Calculated properties

GaAlSbAs [Pmm2, #25] by PBEsol+D3(BJ) => unit cell volume 100.3 Å³, number of formula units Z 1, volume per atom 25.08 Å³
PbTiCa₂O₆ [P4/mmm, #123] by TPSS => unit cell volume (10 atoms) 135.1 Å³
H2CdO2 [Cm] by r2SCAN+D3(BJ)-ATM => unit cell volume 197.4 Å³, number of formula units Z 4
La4AgSe7 [C2/m] by GGA-PBEsol => conventional cell volume 655.2 Å³, number of formula units Z 2